{"formula": "zinc-blende AgI", "xc": "r²SCAN+rVV10, for one domain at 0 K", "unsigned longitudinal piezoelectric modulus d in the c direction [pC/N]": 0.0}